tetragonal Mg1 Zn1 Zr4 [P4/mmm, tetragonal]
functional: BEEF-vdW
unit cell volume: 131.6 Å³
number of formula units Z: 1

zinc-blende beryllium selenide
functional: DFT-LDA
unit cell volume (8 atoms): 131.2 Å³

triclinic Ba1 Be2 Cl6 [P1, triclinic]
functional: r2SCAN+rVV10
unit cell volume: 202.6 Å³
number of atoms in the cell: 9

monoclinic Ag1 Ca3 Zn1 [P21/m, monoclinic]
functional: r2SCAN meta-GGA
unit cell volume: 291.8 Å³
number of formula units Z: 2

orthorhombic Sc1 Sn1 Zn1 [Pnma, orthorhombic]
functional: r2SCAN meta-GGA
unit cell volume (12 atoms): 241.8 Å³

CaMn2Ga9 [P6/mmm]
functional: r2SCAN meta-GGA
unit cell volume (Z = 1): 211.7 Å³

W4SeS3Te4 [Cm]
functional: HSE06+D3(BJ)
unit cell volume (24 atoms): 498.3 Å³

trigonal Cr1 N6 Nb3 Ti2 [P3m1, trigonal]
functional: SevenNet-l3i5 (machine-learned potential)
unit cell volume (Z = 1): 121.6 Å³

orthorhombic Al3 Cu2 Sr1 [Cmcm, orthorhombic]
functional: r2SCAN meta-GGA
unit cell volume (24 atoms): 439.0 Å³
volume per atom: 18.29 Å³

monoclinic O2 Rb1 Sb1 [C2/c, monoclinic]
functional: HSE06 hybrid DFT
unit cell volume: 349.3 Å³
number of formula units Z: 4

Bi6S2Se2Te5 [C2/m]
functional: r2SCAN+D3(BJ)
unit cell volume (30 atoms): 967.2 Å³

tetragonal Ba2 Fe3 O8 Y1 [P4/mmm, tetragonal]
functional: r2SCAN meta-GGA
unit cell volume: 180.5 Å³
number of atoms in the cell: 14
volume per atom: 12.89 Å³

trigonal Cl1 La1 Ni1 O6 [P312, trigonal]
functional: HSE06 hybrid DFT
remark: not the ground state
unit cell volume: 106.0 Å³
number of atoms in the cell: 9

Co2Pt2NiAl [P4mm]
functional: MACE-MPA-0 (machine-learned potential)
unit cell volume (Z = 1): 77.76 Å³

orthorhombic Au2 Ca1 Eu1 Ge2 [Imm2, orthorhombic]
functional: r2SCAN meta-GGA
unit cell volume (12 atoms): 259.9 Å³

hexagonal Er1 Pd1 Tl1 [P-62m, hexagonal]
functional: r2SCAN meta-GGA
unit cell volume (9 atoms): 193.5 Å³
volume per atom: 21.50 Å³

hexagonal Bi1 S9 Sb1 Si3 [P63, hexagonal]
functional: PET-MAD-S 1.6 (machine-learned potential)
unit cell volume (28 atoms): 752.5 Å³

monoclinic Ag2 S1 Si1 Te3 Zn1 [Cm, monoclinic]
functional: PET-MAD-S 1.6 (machine-learned potential)
unit cell volume (Z = 2): 437.9 Å³
volume per atom: 27.37 Å³

trigonal Ca2 F6 Sr1 [P-31m, trigonal]
functional: r2SCAN meta-GGA
unit cell volume: 151.2 Å³
number of atoms in the cell: 9
volume per atom: 16.80 Å³

trigonal B4 In2 N3 Sb3 [P3m1, trigonal]
functional: r2SCAN+rVV10
unit cell volume: 189.0 Å³
number of atoms in the cell: 12
volume per atom: 15.75 Å³

rhombohedral H1 Mg2 N1 [R-3m, rhombohedral]
functional: PET-OMat-S (machine-learned potential)
unit cell volume (hexagonal axes, 12 atoms): 133.7 Å³
volume per atom: 11.14 Å³

Y6SbO12 [R-3]
functional: HSE12s
unit cell volume (hexagonal axes): 760.4 Å³
number of atoms in the cell: 57

Th5Bi3 [P63/mcm]
functional: r2SCAN+rVV10
unit cell volume (16 atoms): 508.2 Å³

orthorhombic Cr3C2 (chrome carbide) [Pnma, orthorhombic]
functional: DFT (PBEsol)
unit cell volume (Z = 4): 170.0 Å³